DFT results

crystal & space group & theory & remark & result \\
\hline
Hf2V3Si & P63/mmc & DFT (PBEsol) & - & net moment per formula unit 0.00 μB \\
Li$_{3}$V$_{2}$O$_{5}$ & P$\bar{1}$ & r2SCAN+U & - & magnetic moment 0.00 μB per formula unit \\
K2RuTaO6 & Cmmm & r2SCAN meta-GGA & - & magnetic moment 0.00 μB/formula unit \\
EuIn$_{2}$As$_{2}$ & P6$_{3}$/mmc & B3LYP & - & total magnetic moment per formula unit 7.0 μ_B \\
MoAlGe & Fdd2 & r2SCAN meta-GGA & - & M$_{tot}$ 0.00 μB per formula unit \\
AcCuS$_{2}$ & P4/nmm & r2SCAN meta-GGA & - & net moment per formula unit 0.00 μB \\
Ni$_{2}$Se$_{3}$S & P2$_{1}$ & r2SCAN+rVV10 & - & net magnetic moment 0.00 μB per formula unit \\
NaDyS2 & R-3m & PBEsol+SOC & other calculations of this phase find no net moment & net magnetic moment 4.91 μB/formula unit \\
vacancy-ordered double perovskite Rb2ZrCl6 & Fm-3m & r2SCAN+rVV10 & - & total spin moment 0.00 μB/formula unit \\
V4Pb4O13 & P1 & PBE+U & - & magnetic moment 0.00 μB per formula unit \\
HfTiC$_{2}$ & R$\bar{3}$m & r2SCAN meta-GGA & - & total magnetic moment per formula unit 0.00 μB \\
τ-MnAl & P4/mmm & r2SCAN+rVV10 & other calculations of this phase find no net moment & magnetic moment 2.63 μB/formula unit \\
Mn6ZnGaN2 & Fm-3m & r2SCAN meta-GGA & - & total magnetic moment per formula unit 0.00 μB \\
PbSn2PoTe2 & Pnma & r2SCAN+rVV10 & - & M$_{tot}$ 0.00 μB per formula unit \\
ScFe2CoC & P4/mmm & DFT (PBEsol) & doubtful: two programs disagree under PBEsol & magnetic moment 0.51 μB per formula unit \\
Eu(OH)Br & R3m & r2SCAN+rVV10 & - & magnetic moment 7.0 μB per formula unit \\
AlO(OH) & R3m & optB86b-vdW & - & total spin moment per formula unit 0.00 μB \\
CaHgSe$_{2}$ & Pnnm & r2SCAN meta-GGA & - & net magnetic moment 0.00 μB/formula unit \\
ZnMnSe$_{2}$ & I$\bar{4}$2d & HSE06 hybrid DFT & - & magnetic moment per formula unit 0.00 μB \\
full-Heusler MnCo$_{2}$Al & - & r2SCAN+SOC & - & magnetic moment per formula unit 4.2 μB \\
niobium vanadium rhenium sulfide (NbV₂ReS₈) & P3m1, no. 156 & PBE+D3(BJ) & doubtful; another spin order may be lower & magnetic moment 1.91 μB per formula unit \\
Mn4Fe2Ga3 & P-3m1 & r2SCAN meta-GGA & - & net magnetic moment 18.89 μB/formula unit \\
Ba7SbS5 & Cmcm & r2SCAN+rVV10 & - & total spin moment 0.95 μB per formula unit \\
Zr$_{6}$Os$_{7}$Ga$_{16}$ & Fm$\bar{3}$m & MS2 & - & net moment 0.00 μB/formula unit \\